Computed values

Crystal & Space group & Theory & Magnetic moment per atom [μB/atom] \\
\hline
AgFe & No. 123 & PBE & 1.42 \\
MoZr$_2$B$_2$ & No. 127 & r²SCAN & 0.00 \\
Cu$_4$Pt$_5$As & No. 2 & r²SCAN & 0.00 \\
SnPbSe$_2$ & No. 31 & r2SCAN+rVV10 & 0.00 \\
MnSiB & No. 63 & PBE & 0.00 \\
α-quartz germanium dioxide & - & r2SCAN+U+rVV10 & 0.00 \\
AlSrBaLiO$_4$ & No. 36 & PBE & 0.00 \\
TaVSi & Pnma & r²SCAN & 0.00 \\
alpha-tellurium monoiodide & No. 2 & r2SCAN+rVV10 & 0.00 \\
Yb4Sb2O & I4/mmm & r2SCAN+rVV10 & 0.00 \\
BeRh$_6$ZrSc & No. 216 & r²SCAN & 0.00 \\
HgS2O7 & P21/c & HSE06+D3 & 0.00 \\